According to r2SCAN+rVV10 with HSE06 band edges, Pd(111) on YVO4(100) (zircon structure) has a Schottky barrier Φ$_{n}$ of 0.89 eV.